Computed values

crystal & symmetry & method & remark & result \\
\hline
rhombohedral GdGaO$_{3}$ & R3c & DFT (PBEsol) & - & mass density 8.139 g/cc; average nearest-neighbor distance ⟨d$_{NN}$⟩ 2.012 Å; lattice parameter along the a axis 5.442 Å; unit-cell parameter c 13.12 Å; mean interatomic distance between gallium and its 6 nearest neighbouring atoms 1.976 Å; mean interatomic distance between gadolinium and its 6 nearest neighbouring atoms 2.379 Å \\
Y2Sc2Rh & C2/c & r2SCAN meta-GGA & - & mass density 4.80 g/cc \\
amorphous Co$_{0.55}$Fe$_{0.31}$B$_{0.14}$ alloy & - & r2SCAN meta-GGA & a learned potential made the glass & ρ 8.107 g/cc; CN_avg 12.31; mean bond length ⟨d⟩ 2.462 Å; ΔE$_{form}$ 0.031 eV per atom \\
monoclinic CrP$_{5}$O$_{15}$ & Pc & r2SCAN+U+rVV10 & - & mass density 2.66 g/cc \\
triclinic Cu$_{3}$MoO$_{6}$ & P$\bar{1}$ & r2SCAN meta-GGA & - & mass density 5.23 g/cc; cohesive energy of the solid 4.67 eV per atom \\
Al4 Ca7 Nd1 O24 Ta4 & P1 & r2SCAN+U & - & mass density 6.09 g/cc; decomposition energy ΔE$_{d}$ (compound minus competing phases) 33 meV/atom \\
a-Si$_{0.62}$Al$_{0.2}$K$_{0.13}$Zr$_{0.05}$O$_{1.7}$ & - & r2SCAN+rVV10 & a learned potential made the glass & ρ 2.421 g/cc; elastic modulus (E) 61.411 GPa; avg. CN of cations 4.565; mean bond length ⟨d⟩ 1.979 Å; ΔE$_{form}$ -3.011 eV per atom \\
rhombohedral Y$_{2}$Hf$_{2}$N$_{3}$ & R$\bar{3}$m & r2SCAN meta-GGA & - & mass density 9.14 g/cc; decomposition energy ΔE$_{d}$ (compound minus competing phases) 123 meV/atom; cohesive energy of the solid 6.64 eV per atom; DOS at the Fermi level 0.49 per eV per atom \\
hexagonal TmAuGe & P6$_{3}$mc & r2SCAN meta-GGA & - & mass density 12.07 g/cc; decomposition energy ΔE$_{d}$ (compound minus competing phases) -88 meV/atom; DOS at the Fermi level 0.10 per eV per atom \\
monoclinic Ni(SCN)$_{2}$ & C2/m & r2SCAN+rVV10 & - & mass density 2.66 g/cc; decomposition energy ΔE$_{d}$ (compound minus competing phases) 312 meV/atom; cohesive energy of the solid 5.04 eV per atom \\
cubic PbVO$_{3}$ & - & r2SCAN+U & - & mass density 8.72 g/cc \\
trigonal Pt$_{3}$CuAg$_{2}$ & P$\bar{3}$m1 & r2SCAN meta-GGA & - & mass density 15.72 g/cc; decomposition energy ΔE$_{d}$ (compound minus competing phases) 4 meV/atom; cohesive energy of the solid 4.56 eV per atom; DOS at the Fermi level 0.39 per eV per atom \\